Formula; Symmetry; Theory; Remark; Result
tetragonal CePtSi; I4_1md, no. 109; r²SCAN+rVV10; -; "unit cell volume 246.3 Å³; number of formula units Z 4"
orthorhombic Cu2GeSe3; Imm2, no. 44; DFT-LDA; -; volume of the unit cell (12 atoms) 245.6 Å³
orthorhombic CaRhAg; Imma, no. 74; r²SCAN+rVV10; -; unit-cell volume (Z = 4) 228.6 Å³
trigonal LiSi(CN2)N; P3m1, no. 156; HSE; -; unit-cell volume (Z = 1) 59.40 Å³
orthorhombic CrB4; Pnnm, no. 58; r²SCAN; -; cell volume V (10 atoms) 72.90 Å³
orthorhombic PtCuAl; Imma, no. 74; EAM (force field); doubtful: it relaxed to a cell whose proportions differ from the given one's by over 8%; "unit cell volume 172.9 Å³; number of atoms in the cell 12"
ZrAuZn2; Fm-3m; GGA-PBEsol; -; "volume of the unit cell 257.6 Å³; number of formula units Z 4"
orthorhombic Fe3GeN; Cmcm, no. 63; GGA-PBEsol; -; "unit-cell volume 204.4 Å³; number of atoms in the cell 20"
Rh2GeS5; C2; r²SCAN+rVV10; -; "volume of the unit cell 2950 Å³; number of formula units Z 20"
MgGa2Te4; I-4; WC; -; "cell volume 445.4 Å³; number of atoms in the cell 14"
CaCN3H3; P-6; r²SCAN+rVV10; -; "cell volume 78.08 Å³; number of formula units Z 1"
monoclinic Li2FeCrO4; P2/c, no. 13; GGA-PBE; -; conventional cell volume (Z = 2) 144.0 Å³
monoclinic BaSiSe3; C2/m, no. 12; HSE; -; unit cell volume (Z = 4) 588.7 Å³
tetragonal KAlTe2; P4_2/m, no. 84; HSE; -; cell volume (8 atoms) 397.4 Å³
tetragonal Si2GeC; P-4m2, no. 115; GGA-PBE; -; "volume of the conventional unit cell 61.74 Å³; number of atoms in the cell 4"
triclinic Mg4Sn3GeSb8; P1, no. 1; HSE; -; "unit-cell volume 541.4 Å³; number of formula units Z 1"
monoclinic Na2ZnGe2S6; Cc, no. 9; OFR2; -; "unit cell volume 994.4 Å³; number of formula units Z 4"
trigonal CoPdSb2; P-3m1, no. 164; PET-OMat-S (machine-learned potential); -; "volume of the unit cell 75.45 Å³; number of atoms in the cell 4"
trigonal HgO; P3_121, no. 152; GGA-PBE; -; "cell volume 111.0 Å³; number of formula units Z 3; volume per atom 18.49 Å³"
tetragonal Pt5Zn; P4/mmm, no. 123; GGA-PBEsol; -; "cell volume V 88.12 Å³; number of atoms in the cell 6"
monoclinic ordered TiSi0.75Ge0.25; Cm, no. 8; GGA-PBEsol; -; "cell volume (16 atoms) 236.5 Å³; volume per atom 14.78 Å³"
tetragonal Ca2GeN2; P4_2/mbc, no. 135; r²SCAN; -; conventional cell volume (Z = 8) 624.4 Å³
rhombohedral LiHgSeH; R-3m, no. 166; GGA-PBEsol; -; "unit cell volume (hexagonal axes) 430.3 Å³; number of formula units Z 6"
tetragonal YAlTa2O8; I-4, no. 82; SevenNet-l3i5 (machine-learned potential); -; "unit cell volume 267.2 Å³; number of atoms in the cell 24; volume per atom 11.13 Å³"